First-principles data

1. InN (F-43m), interstitial H: r²SCAN with HSE06 band edges (+/0) CTL above the VBM 0.46 eV, donor ionization energy (+/0) 0.01 eV
2. orthorhombic Cu6 In6 Y1(101) (Immm, no. 71), slab: large: RPBE RPBE Ead(COOH) -1.29 eV, RPBE Ead(HCOO) -2.19 eV, RPBE adsorption energy difference (COOH minus HCOO) 0.895 eV
3. InAl4Sb5 (Imm2), holes: HSE06 with spin–orbit coupling maximum PF/τ at 300 K 5.5 ×10¹⁰ W/(m K² s), maximum PF/τ at 600 K 15 ×10¹⁰ W/(m K² s), maximum PF/τ at 900 K 25 ×10¹⁰ W/(m K² s)
4. rhombohedral In1 Se2 Ti1 (R3̄m, no. 166): r2SCAN imaginary dielectric function ε2 (interband only) at 3 eV 5.9, imaginary dielectric function ε2 (interband only) at 5 eV 8.7
5. tetragonal ordered Sn₀.₂₅Ge₀.₅Si₀.₂₅ (I4̄2d, no. 122): a fit to the RPA's screening (on r²SCAN's bands) inverse screening radius 1.18 Å⁻¹
6. triclinic H1 K1 O10 P3 Sm1 (P1̄, no. 2): r2SCAN (remark: without LO-TO splitting) maximum zone-center phonon frequency (no LO-TO splitting) 2799 cm-1
7. tetragonal Ga2 Mg1 Rh2 (P4/mbm, no. 127): r2SCAN average volume per atom 14.8 Å³/atom
8. monoclinic Cr2 O7 Zn1 (P2₁, no. 4): r2SCAN single-crystal elastic constant C46 -1.2 GPa